Calculated properties

We ran r²SCAN on Co3Ag2Cu [C2/m] (remark: doubtful: it includes the strain energy of another functional's geometry) and found that its E_form is 0.29 eV per atom. We ran r²SCAN on BiTa3S6 [No. 189] and found that its E_form is -1.07 eV per atom. We ran r²SCAN on Sr6ZnIr2O12 [No. 12] and found that its E_form is -2.27 eV per atom. When Hf5Rh4Cu [No. 123] is calculated with r²SCAN, the E_form is -0.73 eV per atom. We ran MS-B86bl on BaSrPd2Zn2 [No. 164] and found that its E_form is -0.49 eV per atom. When TaCo4Ge5 [No. 123] is calculated with PBEsol, the E_form is -0.09 eV per atom. When Mg2Hf2Ti [I4/mmm] is calculated with PBEsol, the E_form is 0.02 eV per atom. When Pd2Au2In3Sn [Pmm2] is calculated with PBEsol, the E_form is -0.35 eV per atom. When TiVMn2S8 [P-1] (P-1 order with 33% unlike pairs) is calculated with rVV10 (remark: doubtful), the E_form is -0.94 eV per atom. We ran r²SCAN on Na3RuO4 [P2/c] and found that its E_form is -1.60 eV per atom. When VCrCl4I2 [No. 12] is calculated with HSE06 (remark: not the ground state; doubtful: it includes the strain energy of another functional's geometry), the E_form is -1.29 eV per atom. We ran PBEsol on RuPt [No. 123] and found that its E_form is 0.07 eV per atom. When YbSn [No. 123] is calculated with r²SCAN, the E_form is -0.72 eV per atom. When NdFe2Ge2 [No. 139] is calculated with r²SCAN, the E_form is -0.46 eV per atom. When LaAgGa [No. 44] is calculated with r²SCAN, the E_form is -0.56 eV per atom. When MgRh6Ge4 [No. 187] is calculated with r²SCAN, the E_form is -0.57 eV per atom. Measurements on MnO2 (pyrolusite, P42/mnm) find a formation enthalpy of -124.2 kcal/mol (298 K). When MnO2 [No. 60] is calculated with r2SCAN+U, the E_form is -1.82 eV per atom. When LiLa2FeO6 [R-3] is calculated with r2SCAN+rVV10, the E_form is -2.85 eV per atom. We ran SCAN+rVV10 on Mg2Cd2SeS3 [No. 1] and found that its E_form is -1.13 eV per atom. We ran r2SCAN+rVV10 on PdTe4 [Pmna] and found that its E_form is -0.14 eV per atom. We ran r2SCAN+rVV10 on Ti5CuNi2 [No. 123] and found that its E_form is -0.11 eV per atom. We ran r²SCAN on MoCoP [No. 189] and found that its E_form is -0.55 eV per atom. When TaW3Ag2 [No. 65] is calculated with LDA (remark: doubtful: it includes the strain energy of another functional's geometry), the E_form is 0.32 eV per atom. We ran LDA on AlGeTaO6 [No. 102] (remark: doubtful: it includes the strain energy of another functional's geometry) and found that its E_form is -2.85 eV per atom.